## BaTiF6 (space group Fm-3m)
r2SCAN meta-GGA results
energy above hull (E_hull): 71 meV/atom
cohesive energy of the solid: 5.40 eV/atom
density: 2.78 g/cm^3

## RbTlUBr6 (space group P-31c)
r2SCAN+U results
energy above hull (E_hull): 29 meV/atom
density: 4.34 g/cm^3

## trigonal KZnPuBr6 (space group P-31c, No. 163)
r2SCAN+U results
energy above hull (E_hull): 57 meV/atom
density: 4.36 g/cm^3

## monoclinic NaTl2Cr3F12 (space group C2/m, No. 12)
r2SCAN+U results
energy above hull (E_hull): 6 meV/atom
density: 4.95 g/cm^3
E_form (SOC): -2.814 eV/atom

## K2YPuO6 (space group Fm-3m)
r2SCAN meta-GGA results
energy above hull (E_hull): 0.0 meV/atom
cohesive energy of the solid: 5.35 eV/atom
density: 5.51 g/cm^3
E_form (SOC): -2.802 eV/atom

## monoclinic Tc3Se4I (space group P21/c, No. 14)
r2SCAN+rVV10 results
energy above hull (E_hull): 0.0 meV/atom
cohesive energy of the solid: 4.63 eV/atom
density: 6.05 g/cm^3
E_form (SOC): -0.594 eV/atom

## cubic Rb2Po (space group Fm-3m, No. 225)
r2SCAN+rVV10 results
energy above hull (E_hull): 9 meV/atom
cohesive energy of the solid: 2.43 eV/atom
density: 3.90 g/cm^3
E_form (SOC): -0.994 eV/atom

## triclinic KBr4 (space group P-1, No. 2)
r2SCAN+rVV10 results
energy above hull (E_hull): 32 meV/atom
cohesive energy of the solid: 2.17 eV/atom
density: 3.57 g/cm^3

## La2InO2 (space group I4/mmm)
r2SCAN meta-GGA results
energy above hull (E_hull): 20 meV/atom
cohesive energy of the solid: 5.85 eV/atom
density: 5.93 g/cm^3

## orthorhombic Li5CoH8 (space group Cmmm, No. 65)
r2SCAN meta-GGA results
energy above hull (E_hull): 20 meV/atom
cohesive energy of the solid: 2.63 eV/atom
density: 1.45 g/cm^3

## monoclinic Sr3MgGe2O8 (space group C2/c, No. 15)
r2SCAN meta-GGA results
energy above hull (E_hull): 1 meV/atom
cohesive energy of the solid: 5.39 eV/atom
density: 4.91 g/cm^3

## monoclinic Ba2Ag2CuZnF14 (space group C2/c, No. 15)
r2SCAN meta-GGA results
energy above hull (E_hull): 57 meV/atom
cohesive energy of the solid: 3.78 eV/atom
density: 5.41 g/cm^3

## triclinic C10H6Cl4GaNSe2 (space group P-1, No. 2)
r2SCAN+rVV10 results
energy above hull (E_hull): 221 meV/atom
cohesive energy of the solid: 4.80 eV/atom
density: 2.41 g/cm^3

## SrZnO2 (space group Pna21)
r2SCAN meta-GGA results
energy above hull (E_hull): 87 meV/atom
cohesive energy of the solid: 4.47 eV/atom
density: 4.90 g/cm^3

## orthorhombic MnCr2WO8 (space group Cmmm, No. 65)
r2SCAN+U results
energy above hull (E_hull): 41 meV/atom
density: 6.44 g/cm^3

## C16H11OCl (space group P1)
r2SCAN+rVV10 results
energy above hull (E_hull): 200 meV/atom
cohesive energy of the solid: 5.34 eV/atom
density: 1.49 g/cm^3

## triclinic C7H14Cl2N6OS2 (space group P-1, No. 2)
r2SCAN+rVV10 results
energy above hull (E_hull): 212 meV/atom
cohesive energy of the solid: 4.21 eV/atom
density: 1.65 g/cm^3

## triclinic Na2CuHgCl6 (space group P1, No. 1)
r2SCAN+rVV10 results
energy above hull (E_hull): 38 meV/atom
cohesive energy of the solid: 2.82 eV/atom
density: 3.66 g/cm^3
E_form (SOC): -1.313 eV/atom

## orthorhombic Fr3LiPb4 (space group Cmcm, No. 63)
r2SCAN meta-GGA results
energy above hull (E_hull): 0.0 meV/atom
density: 6.97 g/cm^3
E_form (SOC): -0.395 eV/atom

## monoclinic Sr2V3O8(OH) (space group P21/m, No. 11)
r2SCAN+U results
energy above hull (E_hull): 0.0 meV/atom
density: 4.15 g/cm^3

## monoclinic Ba3Ti4Nb4O21 (space group C2/c, No. 15)
r2SCAN meta-GGA results
energy above hull (E_hull): 0.0 meV/atom
cohesive energy of the solid: 6.68 eV/atom
density: 5.21 g/cm^3

## cubic Ba2AlPaO6 (space group Fm-3m, No. 225)
r2SCAN meta-GGA results
energy above hull (E_hull): 12 meV/atom
cohesive energy of the solid: 6.59 eV/atom
density: 7.37 g/cm^3
E_form (SOC): -3.488 eV/atom

## tetragonal CaMg6VO8 (space group P4/mmm, No. 123)
r2SCAN+U results
energy above hull (E_hull): 77 meV/atom
density: 3.77 g/cm^3

## GdTa3O9 (space group Pnma)
r2SCAN meta-GGA results
energy above hull (E_hull): 10 meV/atom
cohesive energy of the solid: 7.40 eV/atom
density: 9.14 g/cm^3
E_form (SOC): -3.280 eV/atom